Computed values

Compound & Symmetry & Method & Result \\
\hline
YZr$_3$ & No. 194 & AM05 & cell volume V (Z = 2) 194.1 Å³ \\
Cd4SSe2Te & P3m1 & Stillinger-Weber (force field) & cell volume V (8 atoms) 227.1 Å³; volume per atom 28.39 Å³ \\
SbAsTe$_3$ & No. 12 & HSE06+D3(BJ) & cell volume V (20 atoms) 566.2 Å³ \\
Sn$_4$SeS$_3$ & No. 221 & GGA-PBE & cell volume V 204.4 Å³; number of formula units Z 1 \\
HfZr$_2$SnSe$_8$ & No. 12 & PBE+D3(BJ) & cell volume V 593.4 Å³; number of atoms in the cell 24 \\
GeBiSbTe4 & R3m & rev-vdW-DF2 & cell volume V (hexagonal axes) 667.2 Å³; number of formula units Z 3 \\
LaYV$_2$O$_8$ & No. 119 & LDA & cell volume V 325.2 Å³; number of formula units Z 2; volume per atom 13.55 Å³ \\
Sn3SeTe2 & I4/mmm & PET-MAD-S 1.6 (machine-learned potential) & cell volume V (Z = 2) 370.9 Å³ \\
IrPtCuAl & F-43m & MACE-MPA-0 (machine-learned potential) & cell volume V (16 atoms) 218.6 Å³ \\
dipotassium sulfide & No. 194 & MACE-MPA-0 (machine-learned potential) & cell volume V 178.1 Å³; number of formula units Z 2 \\
Ge$_5$C & No. 156 & r2SCAN+rVV10 & cell volume V 115.1 Å³; number of atoms in the cell 6 \\
TlBe$_{31}$AsTe$_{31}$ & No. 1 & r²SCAN & cell volume V (Z = 1) 1467 Å³ \\
Zn$_2$Hg$_2$SeTe$_3$ & No. 156 & Stillinger-Weber (force field) & cell volume V 236.6 Å³; number of formula units Z 1 \\
Ba$_3$Sc$_2$O$_6$ & No. 139 & GGA-PBEsol & cell volume V 359.5 Å³; number of formula units Z 2 \\
CuNi$_4$O$_8$ & No. 166 & r2SCAN+U & cell volume V (hexagonal axes, Z = 3) 398.2 Å³ \\
magnesium fluorozirconate & No. 148 & r²SCAN & cell volume V (hexagonal axes, Z = 3) 366.2 Å³; volume per atom 15.26 Å³ \\
BaMg$_2$Si$_2$ & No. 139 & r²SCAN & cell volume V (10 atoms) 238.6 Å³; volume per atom 23.86 Å³ \\
Sc18Mo2SeO36 & P-3 & r2SCANh & cell volume V 632.7 Å³; number of atoms in the cell 57 \\
Lu$_3$Au$_3$Sb$_4$ & No. 220 & r²SCAN & cell volume V 939.2 Å³; number of formula units Z 4 \\
platinum monogermanide & No. 198 & r²SCAN & cell volume V 131.9 Å³; number of atoms in the cell 8; volume per atom 16.48 Å³ \\
Al3GaSb4 & P-43m & PET-MAD-S 1.6 (machine-learned potential) & cell volume V 235.3 Å³; number of formula units Z 1 \\
KNaTe & No. 62 & BLYP & cell volume V (12 atoms) 438.0 Å³ \\
boron subarsenide & No. 166 & PBEsol+D3(BJ) & cell volume V (hexagonal axes, Z = 6) 378.7 Å³ \\
1T-lithium titanium disulfide & No. 164 & r²SCAN & cell volume V (4 atoms) 64.56 Å³ \\